Computed values

Crystal; Space group; System; Theory; Remark; Result
BeGeAsP; I2₁2₁2₁, no. 24; valence-band holes; r²SCAN + spin-orbit coupling; The undoped crystal's own electrons and holes change the coefficient by 10 μV/K or more up to 10¹⁸ per cm³ at 900 K, and the second set's often at heavier doping and lower temperature too. Those values hang on the gap, and on giving electrons and holes the same relaxation time. r2SCAN usually makes a gap too narrow. HSE06 gives these bands a gap of 1.32 eV; "S (900 K, doping 1e+18 cm⁻³) 581 μV/K; S (900 K, doping 1e+19 cm⁻³) 439 μV/K; S (900 K, doping 1e+20 cm⁻³) 252 μV/K; S (900 K, doping 1e+21 cm⁻³) 103 μV/K"
FeScY₂₃Si₇; P1, no. 1; -; r2SCAN meta-GGA; -; heat of formation -0.42 eV atom⁻¹
Ga₃Cu₅Y₂; Ibam, no. 72; -; r2SCAN meta-GGA; -; "mean Bader effective charge QB of Y 1.75 e; mean Bader effective charge QB of Cu -0.53 e; mean Bader effective charge QB of Ga -0.29 e"
Ca₅SrS₆; C2/m, no. 12; point defect Li_Ca, 4g site at (0, 0.33, 0), under growth conditions most favorable to the defect; r²SCAN with HSE06 band edges; -; "formation energy in the +1 charge state with the Fermi level at the valence band maximum 1.29 eV; formation energy in the 0 charge state with the Fermi level at the valence band maximum 1.43 eV; formation energy in the -1 charge state with the Fermi level at the valence band maximum 1.89 eV"
AlYS₃; Pnma, no. 62; temperature: 600 K; r2SCAN meta-GGA; -; "frequency at which the normalised accumulated lattice thermal conductivity for 100 nm crystallites reaches 50% 70 1/cm; frequency at which the normalised accumulated lattice thermal conductivity for 100 nm crystallites reaches 90% 286 1/cm"
Ni₃Hf₂Si(213̄0) surface; P6₃/mmc, no. 194; spin polarisation off; r2SCAN meta-GGA; -; E_surf 2.36 J/m²
ThInNaBr₆; P3̄1c, no. 163; -; r²SCAN+rVV10; -; "energy above hull (E_hull) 39 meV atom⁻¹; cohesive energy Ec 3.74 eV atom⁻¹; theoretical density 4.32 g/cc; spin-orbit-corrected formation energy per atom -1.621 eV atom⁻¹"
neodymium manganite; Pnma, no. 62; -; r²SCAN+U; -; "root-mean-square displacement of oxygen atoms along a at 298 K 0.086 Å; r.m.s. amplitude of vibration of oxygen parallel to the b axis at 298 K 0.076 Å; O c-axis RMS displacement at 298 K 0.075 Å"
La₂Te₅O₁₃; P1̄, no. 2; -; r²SCAN+rVV10; -; "number of electrons in occupied 5d states per La atom 1.1; occupied La 5d band centre relative to the VBM -3.04 eV; number of electrons in occupied 4f states per La atom 0.2; occupied La 4f band centre relative to the VBM -1.97 eV; number of electrons in occupied 5s states per Te atom 1.4; occupied Te 5s band centre relative to the VBM -7.96 eV"
GaMg₂AgSe₄; Pmn2₁, no. 31; temperature: 900, bands: hse06, carriers: holes, doping: 19; perturbation theory (r²SCAN); -; optical dielectric constant (AMSET input) 5.4
elemental bismuth; I4/mmm, no. 139; -; r²SCAN+rVV10; -; "interband contribution to ε2 at 3 eV 7.6; interband contribution to ε2 at 5 eV 2.1"
In₅ZnMg₄(101) surface; P4/mmm, no. 123; d_slab = 6.3 Å; HISS; doubtful; density of states within about 0.2 eV of the Fermi energy 0.296 states/eV per atom
LaAg2Au2; C2/m; -; r2SCAN meta-GGA; -; "shear modulus 16.9 GPa; tensile modulus 47.4 GPa; Poisson ratio (ν) 0.41; theoretical density 11.4 g/cc; bulk modulus 82.6 GPa; universal anisotropy index A^U 4.3"
CaMnTeO6; P312; at 300 K; r²SCAN+U; -; "median mean free path (MFP) of heat-conducting phonons 43 nm; median heat-carrier speed 3.3 km s⁻¹; τ_median of heat-conducting phonons 13 ps"
MnKTe₂; I4̄m2, no. 119; -; r²SCANh; -; calculated bandgap energy 0.00 eV
CaTa2O6; Pbcn; -; HSE06 hybrid DFT; -; "HSE06 Young's modulus 150 GPa; shear modulus 58.4 GPa; HSE06 bulk modulus 118 GPa"
Kr; Fm-3m; at 4 GPa; HSE06+BSE; -; optical extinction coefficient at a wavelength of 193 nm 0.000
AuSr₂Ge₂Si; Fmmm, no. 69; -; r2SCAN meta-GGA; -; "average volume of strontium atoms by Bader partitioning 19.6 Å^3; average volume of gold atoms by Bader partitioning 30.4 Å^3; average volume of germanium atoms by Bader partitioning 26.7 Å^3; average volume of silicon atoms by Bader partitioning 24.0 Å^3"
AlNb₃C(010) surface; Cmcm, no. 63; -; DFT (PBEsol); -; E_surf 2.63 J/m²
AcRh2O6; P-31m; -; r2SCAN meta-GGA; -; "energy above hull (E_hull) 65 meV atom⁻¹; cohesive energy Ec 5.15 eV atom⁻¹; theoretical density 7.00 g/cc; spin-orbit-corrected formation energy per atom -1.659 eV atom⁻¹"
In₃MnBa; Pm3̄m, no. 221; -; PBEsol+DMFT at 600 K with a fixed double counting; -; percentage of magnetic-ion-derived states at the poorer edge of the DMFT gap Eg, reported as 0 if Eg is zero or set by a wide band 0.00 %
C₈H₁₂Br₂O; P1̄, no. 2; -; HSE06 hybrid DFT; -; "calculated smallest direct gap 5.90 eV; calculated electronic band gap Eg with SOC included 5.86 eV"
InCuAu; P6̄m2, no. 187; -; DFT (PBEsol); -; V/N 16.9 Å³/atom
CoScGe; P6̄2m, no. 189; -; r2SCAN meta-GGA; -; "elastic stiffness C11 200 GPa; elastic stiffness C12 54.4 GPa; elastic stiffness C13 91.0 GPa; elastic stiffness C33 179 GPa; elastic stiffness C44 104 GPa"
Cu₂PdY₃Mg₃; P6̄2m, no. 189; -; vdW-DF2; doubtful: it includes the strain energy of another functional's geometry; heat of formation -0.43 eV atom⁻¹
SnZrF₆; Cmme, no. 67; -; HSE06 hybrid DFT; -; "calculated smallest direct gap 5.34 eV; calculated electronic band gap Eg with SOC included 5.29 eV; calculated smallest direct gap including spin–orbit coupling (SOC) 5.29 eV"
CrMg₆N₅; P6₃/mcm, no. 193; -; r2SCAN meta-GGA; -; "mean Bader effective charge QB of Mg 1.68 e; mean Bader effective charge QB of Cr 0.81 e; mean Bader effective charge QB of N -2.18 e"
W10Si3B3; Fmm2; -; r2SCAN meta-GGA; -; "Fermi-level DOS including spin-orbit effects 0.52 per eV per atom; cohesive energy per atom with spin-orbit coupling (SOC) 6.95 eV atom⁻¹"
Ga₂Pt₂Y; I4/mmm, no. 139; -; r2SCAN meta-GGA; -; "number of electrons in occupied 4p states per Ga atom 2.2; occupied Ga 4p band center relative to the Fermi level -4.14 eV"
CrMo₂W; F4̄3m, no. 216; -; r2SCAN meta-GGA; -; "interband contribution to ε2 at 3 eV 25; interband contribution to ε2 at 5 eV 19"
Ru₄Cu₃PrO₁₂; Im3̄, no. 204; -; r²SCAN+U; -; "intraband plasma frequency 2.01 eV; root mean square (RMS) electron velocity on the Fermi surface 2.46 ×10⁵ m/s; ρ0λ product 32.3 ×10⁻¹⁶ Ω m²; transport spin polarization Pt -100 %"
Pnnm In₄Se₃ (010) with a Fddd TiSi₂ (010) overlayer; -; -; r²SCAN+rVV10 with HSE06 band edges; this method failed a lab check: a barrier's change between two metals on one substrate; "n-type Schottky barrier height 0.06 eV; p-type Schottky barrier height 0.57 eV"